First-principles data

1. CdTl4Sb4S (space group R3m): HSE06 unit-cell volume (hexagonal axes, 30 atoms) 1048 Å³